Simulation summary

vdW-DF-C09 run on Ta3VO10 [Pm] finished: cell volume = 187.3 Å³, number of formula units Z = 1, volume per atom = 13.38 Å³